1. Ag1 Al1 U1 (P63/mmc): SevenNet-l3i5 (machine-learned potential) elastic constant C44 53.47 GPa, Poisson's ratio (Hill average) 0.277, longitudinal speed of sound in a polycrystal 3.956 km/s, transverse speed of sound in a polycrystal 2.197 km/s, elastic Debye temperature 268.7 K
2. Hg1 Se1 Sn1 (P3m1), hole carriers: r²SCAN+SOC (remark: The undoped crystal's own electrons and holes change the coefficient by 10 μV/K or more up to 10²⁰ per cm³ at 300 K, up to 10²¹ at 600 K and up to 10²¹ at 900 K, and the second set's often at heavier doping and lower temperature too. Those values, of which some even have their sign reversed, hang on the overlap, and on giving electrons and holes the same relaxation time. r2SCAN can close a real gap. HSE06 gives these bands no gap) Seebeck coefficient at 300 K (doping 1e+18 per cm³) -14 μV/K, Seebeck coefficient at 300 K (doping 1e+19 per cm³) -13 μV/K, Seebeck coefficient at 300 K (doping 1e+20 per cm³) -7 μV/K, Seebeck coefficient at 300 K (doping 1e+21 per cm³) 24 μV/K